First-principles data

Ba$_{6}$Pd$_{2}$Ge (Fmmm) was studied in r2SCAN+rVV10, where its formation energy equals -0.42 eV/atom. Within r2SCAN+U, Sr3NiO5 (P-1) is found to have a formation energy of -2.36 eV/atom. Mg2NiH4 (C2/c) was studied in r2SCAN, where its formation energy equals -0.30 eV/atom. Within LDA, TiAuB (P-3m1) (remark: doubtful: it includes the strain energy of another functional's geometry) is found to have a formation energy of -0.70 eV/atom. Within r2SCAN, MnPt4Zn (P4/mmm) (remark: not the ground state; doubtful: it includes the strain energy of another functional's geometry) is found to have a formation energy of -0.44 eV/atom. Within PBEsol+D3(BJ), Cu$_{2}$Cd$_{2}$SSe$_{3}$ (Cmmm) (remark: doubtful: it includes the strain energy of another functional's geometry) is found to have a formation energy of -0.12 eV/atom. Within r2SCAN, Zr$_{6}$Pd$_{16}$Al$_{7}$ (Fm$\bar{3}$m) is found to have a formation energy of -0.88 eV/atom.